r2SCAN gives HfNi4Cu in F-43m, #216 an imaginary part of the interband dielectric function at 3 eV of 13 and an imaginary part of the interband dielectric function at 5 eV of 10.